DFT results

Fe₃MnSi₄ [R3, #146], -0.8% equibiaxial strain in (0001) | PBEsol+DMFT | electronic specific-heat coefficient γ: 26.344 mJ/(mol K²)
amorphous Ni-W-B (33 at.% W and 17 at.% B, balance Ni) | r2SCAN meta-GGA (remark: a learned potential made the glass) | total density of states (TDOS) at EF: 0.67 per eV per atom | bare electronic specific heat coefficient: 1.9 ×10⁻⁴ k_B/K per atom
Sc4Nb4SnGe3 [I4mm] | PBEsol+DMFT | electronic specific-heat coefficient γ: 35.34 mJ/(mol K²)
MgPt₂Sc₂Y [P-3m1, #164] | r2SCAN meta-GGA | E_above_hull: 60 meV per atom | E_coh: 5.18 eV atom⁻¹ | total density of states (TDOS) at EF: 0.66 per eV per atom | unenhanced Sommerfeld coefficient γ: 9.42 mJ/(mol K²) | mass density: 8.03 g/cm³ | ΔEf with SOC: -0.961 eV atom⁻¹
SnTaV₂ [P4/mmm, #123] | r2SCAN meta-GGA | E_above_hull: 42 meV per atom | E_coh: 5.24 eV atom⁻¹ | total density of states (TDOS) at EF: 0.51 per eV per atom | unenhanced Sommerfeld coefficient γ: 4.80 mJ/(mol K²) | mass density: 9.90 g/cm³ | ΔEf with SOC: -0.104 eV atom⁻¹
A15 Mo | r2SCAN meta-GGA | E_above_hull: 111 meV per atom | E_coh: 5.52 eV atom⁻¹ | total density of states (TDOS) at EF: 0.52 per eV per atom | unenhanced Sommerfeld coefficient γ: 1.21 mJ/(mol K²) | mass density: 10.03 g/cm³ [lab value: Mo (Im-3m): Sommerfeld coefficient 1.83 mJ/(mol K²); Mo (bcc, Im-3m): cohesive energy 157.5 kcal/mol (heat of sublimation); Mo (cubic, Im-3m): density 10.2 g/cm³]
AuNi2Zn [I-4m2], on the lattice of AuCu2Zn | PBEsol+DMFT | electronic specific-heat coefficient γ: 18.368 mJ/(mol K²)
CaCuO₆Se₂ [C2/c, #15] | r2SCAN meta-GGA | vibrational entropy at 50 K: 19 J/(mol K) | vibrational entropy at 100 K: 64 J/(mol K) | vibrational entropy at 200 K: 151 J/(mol K) | vibrational entropy at 298 K: 221 J/(mol K) | vibrational entropy at 600 K: 370 J/(mol K) | vibrational entropy at 1000 K: 491 J/(mol K)
NiCu5In2 [P4/mmm] | r2SCAN meta-GGA | E_above_hull: 82 meV per atom | E_coh: 3.61 eV atom⁻¹ | total density of states (TDOS) at EF: 0.36 per eV per atom | unenhanced Sommerfeld coefficient γ: 6.72 mJ/(mol K²) | mass density: 9.26 g/cm³
NiSb₂Tb [P4/nmm, #129] | PBEsol+DMFT | electronic specific-heat coefficient γ: 6.864 mJ/(mol K²)
Co₂GaY₅ [I4/mcm, #140] | r2SCAN meta-GGA | E_above_hull: 35 meV per atom | E_coh: 4.34 eV atom⁻¹ | total density of states (TDOS) at EF: 0.58 per eV per atom | unenhanced Sommerfeld coefficient γ: 10.88 mJ/(mol K²) | mass density: 5.43 g/cm³
CTe₃Ti₃ [P2₁/m, #11] | r2SCAN+rVV10 | E_above_hull: 84 meV per atom | E_coh: 5.11 eV atom⁻¹ | total density of states (TDOS) at EF: 0.37 per eV per atom | unenhanced Sommerfeld coefficient γ: 6.16 mJ/(mol K²) | mass density: 6.25 g/cm³ | ΔEf with SOC: -0.823 eV atom⁻¹
Sc2RhPtIn4 [Amm2] | r2SCAN meta-GGA | E_above_hull: 62 meV per atom | E_coh: 4.28 eV atom⁻¹ | total density of states (TDOS) at EF: 0.52 per eV per atom | unenhanced Sommerfeld coefficient γ: 9.84 mJ/(mol K²) | mass density: 8.60 g/cm³ | ΔEf with SOC: -0.685 eV atom⁻¹
Mg₄Pt₁₅Sb [P4/mmm, #123] | r2SCAN meta-GGA | E_above_hull: 16 meV per atom | E_coh: 5.28 eV atom⁻¹ | total density of states (TDOS) at EF: 0.76 per eV per atom | unenhanced Sommerfeld coefficient γ: 36.0 mJ/(mol K²) | mass density: 16.93 g/cm³ | ΔEf with SOC: -0.517 eV atom⁻¹
MnFe2F6 [P42/mnm] | r2SCAN+U | vibrational entropy at 50 K: 15.3 J/(mol K) | vibrational entropy at 100 K: 60.3 J/(mol K) | vibrational entropy at 200 K: 153.9 J/(mol K) | vibrational entropy at 298 K: 227.7 J/(mol K) | vibrational entropy at 600 K: 372.6 J/(mol K) | vibrational entropy at 1000 K: 485.1 J/(mol K)
Mn₄ScZr [F-43m, #216] | PBEsol+DMFT | electronic specific-heat coefficient γ: 49.356 mJ/(mol K²)